First-principles data

| crystal | symmetry | case | functional | remark | E_f [eV atom⁻¹] |
|---|---|---|---|---|---|
| Cs₂F₆PdZn | Fm3̄m | - | r²SCAN | - | -2.4 |
| LiMg₂Si | F4̄3m | - | r²SCAN | - | 0.0 |
| C₃Hf₂Zr | P3̄m1 | - | GGA-PBE | doubtful: it includes the strain energy of another functional's geometry | -1.0 |
| IrLuSi | Pnma | - | GGA-PBE | - | -1.1 |
| GdC6 | P6/mmm | - | r²SCAN | - | -0.1 |
| BGa₂Ir₆ | Fm3̄m | - | r²SCAN | - | -0.2 |
| In2NbSbO8 | Cm | - | MACE-MPA-0 (machine-learned potential) | - | -1.9 |
| Ba₄KOSb₃ | I4/mcm | - | r2SCAN+rVV10 | - | -1.6 |
| CsLaS₂ | R3̄m | - | GGA-PBE | - | -1.9 |
| NiSiTi | R3m | - | r²SCAN | - | -0.8 |
| Hf4ReOs3 | I4/mmm | - | r²SCAN | - | -0.7 |
| CaLaH5 | P4/mmm | - | r2SCANh | - | -0.7 |
| F₂OPt | P2₁/m | - | r2SCAN+D4 | - | -1.1 |
| InZr4N3 | P-6m2 | no spin | r²SCAN | - | -1.5 |
| ordered Ba₀.₅Sr₁.₅NbMoO₆ | P222 | - | r²SCAN | - | -2.9 |
| lithium manganese silicate | Pc | - | GGA-PBE | - | -2.2 |
| ClF₇Si₂ | R3m | - | r2SCAN+D4 | - | -3.1 |
| Cl₅CoTi | C2/m | - | r2SCAN+U+rVV10 | - | -1.5 |
| Li₁₁Mn₂O₂₀Rh₇ | P1̄ | - | r2SCAN+U | - | -1.7 |
| HfNi₉Ti₂ | P6₃/mmc | - | GGA-PBEsol | - | -0.5 |
| BaCu₂Se₂ | I4/mmm | spin-restricted | r²SCAN | - | -1.0 |
| B₂GeMo₄V | I4/mcm | spin-restricted | r²SCAN | - | -0.5 |
| BrClGe | P4mm | - | rev-vdW-DF2 | - | -0.7 |
| BrClHgO₂ | P1 | - | r²SCAN | - | -0.1 |